Calculated properties

| crystal | space group | system | theory | remark | result |
|---|---|---|---|---|---|
| FeHfCl6 | C2/c | - | r²SCAN+U+rVV10 | - | exfoliation energy normalised by in-plane area 11.8 meV/Å^2; per-atom exfoliation energy 50 meV/atom; depth of the monolayer valence band maximum below the vacuum level 7.18 eV |
| K3MnCrO8 | R3m | - | r²SCAN | - | magnitude of e²qQ/h at the Cr site 3.41 MHz; Cr NQR frequency ν_NQR (highest line) 1.70 MHz |
| alpha-calcium fluoride | - | Va(F)-O(F) associate | HSE | - | magnetic moment (q = +1) 1 μB; magnetic moment (q = 0) 0 μB; magnetic moment (q = -1) 1 μB; magnetic moment (q = -2) 0 μB |
| ZrIn2Al | I4/mmm | Ga substituting for Al, 1 in 9 | r²SCAN+SOC | - | near-Fermi-level density of states (DOS, window half-width ≈ 0.4 eV) 0.320 states/eV per atom |
| C8H8N2Na2O14U | P-1 | - | HSE | - | calculated energy gap 3.65 eV |
| Ga4Zr8BC3 | R-3m | - | r²SCAN | - | ΔH_f -0.78 eV per atom |
| PtCo3 | P-6m2 | - | r²SCAN | - | V/N 12.2 Å3/atom |
| cuprous phosphide | Pm-3m | - | evGW0@PBEsol | - | calculated smallest direct gap 0.986 eV |
| FeSrC | P4/nmm | - | r²SCAN+rVV10 | - | interband contribution to ε_2 at 0.5 eV 72; interband contribution to ε_2 at 0.75 eV 32; interband contribution to ε_2 at 1 eV 14; interband contribution to ε_2 at 1.25 eV 11; interband contribution to ε_2 at 1.5 eV 15; interband contribution to ε_2 at 2 eV 14 |
| CrCoCuO4 | P4122 | - | r²SCAN+U | - | m_h* (ab plane) 4.7 mₑ; hole effective mass along c 6.5 mₑ |
| PrAuPb | P63/mmc | - | r²SCAN | - | ΔH_f -0.71 eV per atom |
| CuRb2BrF6 | I4/mmm | - | HSE | - | calculated minimum direct band gap 1.93 eV; calculated E_g (with SOC) 1.82 eV |
| VMnRb2S4 | Fddd | - | r²SCAN+rVV10 | - | VB1–VB2 splitting in the spin channel of the VBM 0.00 eV |
| Hf3AlN (021) (Cmcm) on a BaS3 (100) (P-421m) substrate, lattice match 2 | - | - | r²SCAN+rVV10 with HSE06 band edges | this method failed a lab check: a barrier's change between two metals on one substrate | electron barrier height 1.51 eV; hole barrier height 0.937 eV |
| Im-3m Na(110) on I41/amd ThCl4(101) | - | - | r²SCAN+rVV10 with HSE06 band edges | this method failed a lab check: a barrier's change between two metals on one substrate | electron barrier height 0.423 eV; hole barrier height 4.66 eV |
| Ga2AuRbBr8 | P-3 | - | r²SCAN+rVV10 | - | calculated minimum direct band gap 1.85 eV; calculated E_g (with SOC) 1.66 eV |
| SrK8Te6 | I-42m | - | r²SCAN+rVV10 | - | ε′(633 nm) 3.3; imaginary part of the dielectric function at 633 nm 0.08 |
| La3Ir2Ga3 | C2/m | 193Ir Mössbauer spectrum | r²SCAN | - | Ir isomer shift relative to Ir metal 1.17 mm/s |
| MoSSe | Cm | - | r²SCAN+D3(BJ) | - | lattice parameter a 12.81 angstrom; lattice constant b 3.237 angstrom; c 5.592 angstrom; D_calc 5.973 g/cm³; mean nearest-neighbour distance 2.438 angstrom; β angle of the conventional unit cell 97.07 ° |
| Ti2MoHg | Fm-3m | - | r²SCAN+rVV10 | - | ΔH_f -0.08 eV per atom |
| URb2CsCl6 | P21/c | - | r²SCAN+U | - | distance to the convex hull 27 meV/atom; D_calc 3.33 g/cm³ |
| Tl2Ge2Se5 | C2/c | - | r²SCAN+rVV10 | - | calculated lowest direct energy gap with spin–orbit effects 1.73 eV |
| Co3GeSi2 | P6/mmm | - | r²SCAN | - | B_0 197 GPa |
| zircon-type yttrium orthovanadate | - | - | r²SCAN | - | frequency of the strongest Raman-active phonon 914 1/cm; % of total integrated Raman intensity in the dominant peak 31; Raman efficiency of the strongest peak 330 ×10⁻⁹ per cm per sr; Raman efficiency (total) 1100 ×10⁻⁹ per cm per sr; average electronic dielectric constant 3.96 |